## monoclinic Bi₃La₆SbSe₂ (space group #12)
r²SCAN+rVV10 results
La 5d projected DOS at the Fermi level (states/eV per La atom): 0.55
La 4f projected DOS at the Fermi level (states/eV per La atom): 0.10
Bi 6s projected DOS at the Fermi level (states/eV per Bi atom): 0.002
Bi 6p projected DOS at the Fermi level (states/eV per Bi atom): 0.095
Sb 5s projected DOS at the Fermi level (states/eV per Sb atom): 0.003
Sb 5p projected DOS at the Fermi level (states/eV per Sb atom): 0.087

## Hf2TiN3 (space group I4/mmm), neutral N vacancy, N-rich
r2SCAN results
formation energy E_f: 3.36 eV

## α-B₃LaO₆, at 600 K
r2SCAN results
lattice contribution to the thermal conductivity parallel to a: 4.3 W m⁻¹ K⁻¹
lattice thermal conductivity κ_l in the b direction: 1.9 W m⁻¹ K⁻¹
lattice thermal conductivity along the c axis: 1.7 W m⁻¹ K⁻¹

## orthorhombic Fe₃Nb₂Pt₃ (space group #47)
BLYP results
net magnetization: 0.46 μB per atom